Computed values

r2SCAN with spin–orbit coupling gives Ag<sub>2</sub>HgSiTe<sub>2</sub>Se<sub>2</sub> [No. 5] a r2SCAN band gap with spin-orbit coupling of 0.48 eV.
r2SCAN with spin–orbit coupling predicts that FeSe<sub>2</sub> [No. 205] has a r2SCAN band gap with spin-orbit coupling of 0.45 eV. Experimentally, FeSe2 (orthorhombic, Pnnm) has a band gap of 1.0 eV.
r2SCAN with spin–orbit coupling predicts that K<sub>2</sub>InP<sub>2</sub>S<sub>7</sub> [No. 12] has a r2SCAN band gap with spin-orbit coupling of 2.33 eV.
r2SCAN with spin–orbit coupling predicts that CsNaPH [P3m1] has a r2SCAN band gap with spin-orbit coupling of 1.58 eV.